Computed values

[r2SCAN meta-GGA] tetragonal LaNi2GaAs (space group P4/nmm, No. 129): unscreened Drude plasma frequency ħω_p = 4.17 eV, minimum unscreened plasma energy over polarizations = 3.39 eV, energy of the lowest-lying plasmon = 14.48 eV, plasmonic figure of merit −ε′/ε″ at 633 nm = 0.00, opaque-surface solar absorptance α_sol = 45 %, visible light transmittance of a 10 nm film = 36 %
[HSE06 hybrid DFT] tetragonal PdCr(NH3)4O4 (space group I4_1/amd, No. 141): calculated direct gap Eg^dir = 4.08 eV, calculated SOC-corrected band gap = 3.98 eV
[r2SCAN meta-GGA] AgRhF6 (space group P21/c): G = 12.1 GPa, Young's modulus = 31.7 GPa, Poisson ratio = 0.31, volumetric mass density = 4.84 g/cc, bulk modulus under hydrostatic loading = 27.1 GPa, elastic anisotropy (universal index) = 8.1
[HSE06+SOC] stillwellite-type lead borophosphate, mobile electrons: maximum power factor divided by relaxation time at room temperature = 8.5 ×10¹⁰ W/(m K² s), maximum power factor divided by relaxation time at 600 K = 13 ×10¹⁰ W/(m K² s), maximum power factor divided by relaxation time at 900 K = 14 ×10¹⁰ W/(m K² s)
[r2SCAN meta-GGA] VAu2 (space group Immm), (001) surface, ending in Au over V: mean in-plane tensile surface stress = 2.7 N/m
[r2SCAN meta-GGA] NaMgAlCl6 (space group P-31c): ΔE_hull = 25 meV/atom, atomization energy per atom = 3.56 eV/atom, volumetric mass density = 2.32 g/cc
[r2SCAN meta-GGA] tetragonal TiIr2Pd (space group P4/mmm, No. 123): average interband contribution to Im(ε) in the 800–2500 nm range = 31
[GGA-PBEsol] orthorhombic trinickel diarsenide (Ni3As2) (space group Pnma, No. 62): volumetric mass density = 8.45 g/cc, energy above the lowest-energy combination of other phases = 106 meV/atom, D(EF) = 0.64 per eV per atom [experiment: Ni3As2 (tetragonal): density = 7.86 g/cm³ (273 K)]
[r2SCAN+U] LiZnNiF6 (space group P42nm): magnetic moment = 0.11 μ_B/atom
[r2SCAN meta-GGA] tetragonal Sc2Ti2SbAs (space group I4mm, No. 107): density of states at the Fermi level = 0.56 per eV per atom
[r2SCAN+SOC] NASICON-type PbTi4(PO4)6, mobile electrons (remark: The electrons are so heavy that they may hop rather than move in bands, which the calculation assumes): maximum power factor divided by relaxation time at room temperature = 3.0 ×10¹⁰ W/(m K² s), maximum power factor divided by relaxation time at 600 K = 3.9 ×10¹⁰ W/(m K² s), maximum power factor divided by relaxation time at 900 K = 3.9 ×10¹⁰ W/(m K² s)
[r2SCAN meta-GGA] orthorhombic Mg3Ag3Au2 (space group Pmmm, No. 47): density of states at the Fermi level = 0.27 per eV per atom
[r2SCAN meta-GGA] orthorhombic Ba2Ag5Ga5 (space group Amm2, No. 38): Ag–Ga nearest-neighbor distance = 2.63 angstrom, Ba–Ag nearest-neighbor distance = 3.43 angstrom
[r2SCAN meta-GGA] monoclinic BiMgS2Br (space group C2/m, No. 12): calculated direct gap Eg^dir = 2.73 eV, calculated SOC-corrected band gap = 2.12 eV
[r2SCAN+U+rVV10] rozenite (FeSO4·4H2O): ΔE_hull = 0.0 meV/atom, volumetric mass density = 2.40 g/cc [experiment: density = 2.29 g/cm³ (rozenite, calculated from unit cell, X-ray)]
[r2SCAN+rVV10] Ir(111) on K-ended KMgF3(001) (cubic perovskite structure) (remark: this method failed a lab check: a work of adhesion's change between two substrates): ideal work of separation = 0.370 J/m², interfacial work of adhesion (bounded above by 2γ of the metal) = 0.369 J/m², equilibrium contact angle = 151 degrees
[r2SCAN+rVV10] trigonal BaMg2As2(10-11) on tetragonal ZrO2(100): ideal work of separation = 1.14 J/m², shortest nearest-neighbor distance across the interface = 1.95 angstrom, dipole-induced potential shift at the interface = 0.07 eV
[r2SCAN meta-GGA] orthorhombic ZrMo3B2C2 (space group Amm2, No. 38): C11 = 526 GPa, C12 = 188 GPa, C13 = 148 GPa, C22 = 518 GPa, C23 = 149 GPa, C33 = 599 GPa
[r2SCAN+U] tetragonal Ba2YCu3O6 (space group P4/mmm, No. 123) (remark: without LO-TO splitting): ω_max(Γ) = 632 1/cm
[r2SCAN meta-GGA] GaN(0001) contacted by MgAu: γ_int = 1.25 J/m²
[HSE06 hybrid DFT] rhombohedral GaAlB3N5 (space group R3m, No. 160): calculated VBM–CBM gap = 3.66 eV
[SevenNet-0 (machine-learned potential)] tetragonal MgPdZn2 (space group P4/mmm, No. 123): formation enthalpy = -0.42 eV/atom
[HSE06 hybrid DFT] orthorhombic RhGaS (space group Pmn2_1, No. 31), +1% uniaxial strain parallel to [010]: calculated VBM–CBM gap = 0.85 eV
[r2SCAN meta-GGA] tetragonal RhPd4Al5 (space group P4/mmm, No. 123): reflectivity for light of wavelength 450 nm = 23 %, reflectivity for light of wavelength 550 nm = 48 %, reflectivity for light of wavelength 633 nm = 71 %, reflectivity for light of wavelength 650 nm = 75 %
[r2SCAN+rVV10] monoclinic RhSbBr6 (space group C2, No. 5): CBM effective mass = 1.70 m_e
[MACE-MPA-0 (machine-learned potential)] ZnCd4S4Te (space group I-4): Voigt–Reuss–Hill shear modulus = 16.12 GPa, modulus of elasticity (Hill average) = 43.53 GPa, elastic stiffness constant C11 = 65.84 GPa, elastic stiffness constant C12 = 36.88 GPa, elastic stiffness constant C13 = 42.37 GPa, elastic stiffness constant C33 = 60.96 GPa
[r2SCAN meta-GGA] tetragonal SrMnPdAs2 (space group I-4m2, No. 119): density of states at the Fermi level = 0.39 per eV per atom
[r2SCAN meta-GGA] tetragonal Ba2YHO3 (space group P4/nmm, No. 129): calculated direct gap Eg^dir = 3.80 eV
[r2SCAN meta-GGA] tetragonal CaGa2Te4 (space group I422, No. 97): electronic contribution to the dielectric constant from r2SCAN = 8.95
[r2SCAN meta-GGA] orthorhombic ZrPt4In (space group Cmcm, No. 63): Fermi-level DOS including spin-orbit effects = 0.32 per eV per atom
[r2SCAN+rVV10] monoclinic B4O5F2 (space group C2/m, No. 12) (remark: elastically unstable): C46 = 7.0 GPa
[HSE06 hybrid DFT] tetragonal AgCuIn2Te4 (space group I-4, No. 82), (1 0 1) surface plane, Te-terminated, with In and Te beneath, from the bulk band edges: CBM depth below vacuum = 4.38 eV